Simulation summary

crystal  symmetry  system  method  remark  result
MnCu4Zn  P4/mmm  -  r2SCAN  -  ρ × λ (worst axis) 37.5 ×10⁻¹⁶ Ω m²
defect chalcopyrite zinc thiogallate  -  -  r2SCAN  -  single-crystal elastic constant C11 74.9 GPa; single-crystal elastic constant C12 35.9 GPa; single-crystal elastic constant C13 40.1 GPa; single-crystal elastic constant C33 81.7 GPa; single-crystal elastic constant C44 44.8 GPa; single-crystal elastic constant C66 44.3 GPa
PbGeO4  Cmmm  -  PBEsol  without LO-TO splitting  ω_max(Γ) 705 1/cm
TaRuRhIn  F-43m  -  r2SCAN  -  average volume per atom 16.1 Å³/atom
Sc4GeS3  -  (100)-cut slab, approximately 8 Å thick  HSE06  -  work function 3.08 eV
(NO2)RhF6  P2/m  -  r2SCAN+rVV10  -  E_hull 0.0 meV per atom; E_coh 3.38 eV/atom; mass per unit volume 3.58 g/cm³
BaBi2O6  Pmma  -  r2SCANh  -  net magnetic moment μ 0.00 μB/atom
Na2HgPdF6  P1  -  r2SCAN  -  average QTAIM atomic volume of Na 8.7 Å³; average QTAIM atomic volume of Hg 18.5 Å³; average QTAIM atomic volume of Pd 18.2 Å³; average QTAIM atomic volume of F 14.9 Å³
Ni4Zn3Sn  I4/mmm  -  r2SCAN  -  ħω_p (intraband, unscreened) 5.90 eV; lowest of the three principal unscreened plasma energies 5.41 eV; first (lowest) plasmon energy 14.26 eV; negative of the ratio of the real to the imaginary part of the permittivity at 633 nm 0.52; solar absorptance at zero transmittance 40 %; daylight transmission at 10 nm thickness 42 %
ZrGa3  I4/mmm  -  r2SCAN  -  single-crystal elastic constant C11 200 GPa; single-crystal elastic constant C12 95.7 GPa; single-crystal elastic constant C13 48.6 GPa; single-crystal elastic constant C33 200 GPa; single-crystal elastic constant C44 83.8 GPa; single-crystal elastic constant C66 125 GPa
Ti2Ir9Zn  P4/mmm  -  r2SCAN  -  ρ × λ (worst axis) 10.9 ×10⁻¹⁶ Ω m²
Ac2Sn2O7  Fd-3m  -  r2SCAN  -  conduction-band effective mass 0.31 m_0
TiTa2C2  Immm  lattice parameters set to HfTa2C2 values  HSE06  -  min. optical phonon freq. at Γ (imag. as negative) 134.2 1/cm
Eu2CdBi2  Cmc2_1  -  PET-OMat-S (machine-learned potential)  -  G_VRH 16.48 GPa; modulus of elasticity (Hill average) 41.39 GPa; isotropic Poisson ratio (VRH) 0.255; polycrystalline P-wave velocity 2.486 km/s; S-wave velocity of the polycrystalline material 1.425 km/s; ΘD (elastic) 145.3 K
KCN  Pmmn  -  r2SCAN  -  Vzz(N) -9.06 ×10²¹ V/m²; N-site field-gradient asymmetry parameter 0.03; magnitude of e²qQ/h at the N site 4.48 MHz; highest pure quadrupole resonance frequency of nitrogen 3.39 MHz
Ba2SrSnSe4  P2/m  -  r2SCAN+rVV10  -  single-crystal elastic constant C46 14.4 GPa
MgPt3Zn2  P4/mmm  -  r2SCAN  -  reflectance at a wavelength of 450 nm 53 %; reflectance at a wavelength of 550 nm 58 %; reflectance at a wavelength of 633 nm 61 %; reflectance at a wavelength of 650 nm 61 %
Hf2Zr2O  P4/mmm  -  MACE-MPA-0 (machine-learned potential)  -  C44 81.51 GPa; isotropic Poisson ratio (VRH) 0.304; polycrystalline P-wave velocity 4.572 km/s; S-wave velocity of the polycrystalline material 2.428 km/s; ΘD (elastic) 305.0 K
Hf2Rh  I4/mmm  -  r2SCAN  -  ε″ (interband, 0.5 eV) 62; ε″ (interband, 0.75 eV) 41; ε″ (interband, 1 eV) 24; ε″ (interband, 1.25 eV) 19; ε″ (interband, 1.5 eV) 21; ε″ (interband, 2 eV) 22
NbAu2  P6/mmm  -  PBEsol  without LO-TO splitting  ω_max(Γ) 177 1/cm
CrFe2Al  F-43m  -  SCAN  -  electronic DOS in a window of about ±0.2 eV centered on the Fermi energy 0.840 states/eV per atom; average Fermi velocity 1.304 10⁵ m/s; spin polarisation in the vicinity of the Fermi level 65.62 %; largest atomic spin magnetic moment 2.618 μB
rhombohedral scandium fluoride  R-3c  hole-type charge carriers  r2SCAN + spin-orbit coupling  The holes are so heavy that they may hop rather than move in bands, which the calculation assumes  Seebeck coefficient at room temperature and a carrier concentration of 1e+18 cm⁻³ 838 μV/K; Seebeck coefficient at room temperature and a carrier concentration of 1e+19 cm⁻³ 640 μV/K; Seebeck coefficient at room temperature and a carrier concentration of 1e+20 cm⁻³ 441 μV/K; Seebeck coefficient at room temperature and a carrier concentration of 1e+21 cm⁻³ 244 μV/K
Er3Ni6Ga2  Im-3m  -  r2SCAN  -  ρ(300 K) 88.0 uOhm cm
copper germanide (Cu3Ge)  I4/mmm  (100) slab, 7.3 Å slab  HSE06  -  electronic DOS in a window of about ±0.2 eV centered on the Fermi energy 0.236 states/eV per atom
VMoGe4  Cmme  SL with (m, n) = (2, 2)  PET-MAD-S 1.6 (machine-learned potential)  -  average volume per atom 14.7 Å³/atom
Rb3YPu2Te6  C2/m  -  r2SCAN+rVV10  -  net magnetic moment μ 0.00 μB/atom
LaMg2Pt4Al  R-3m  -  r2SCAN  -  La 5d projected DOS at the Fermi level (states/eV per La atom) 0.58; La 4f projected DOS at the Fermi level (states/eV per La atom) 0.096; Pt 5d projected DOS at the Fermi level (states/eV per Pt atom) 0.19; Al 3p projected DOS at the Fermi level (states/eV per Al atom) 0.43
AcOsSi2  P2_1/m  -  r2SCAN  -  average volume per atom 20.4 Å³/atom
Sc2AuGa3  P3m1  -  r2SCAN  -  calculated energy gap 0.00 eV
In3NPAs  P3m1  external pressure of 4 GPa  rev-vdW-DF2  -  electronic DOS in a window of about ±0.2 eV centered on the Fermi energy 0.114 states/eV per atom
Y2ZnSe4  Fd-3m  Tb_Y center, under the most favorable growth conditions for the defect  r2SCAN+rVV10 with HSE06 band edges  -  formation energy ΔEf with the Fermi level at the center of the bandgap 0.11 eV
B2 SmRh(110)/monoclinic gallium telluride (20-1) stack  -  -  r2SCAN+rVV10  this method failed a lab check: work of separation  work of separation 1.11 J/m^2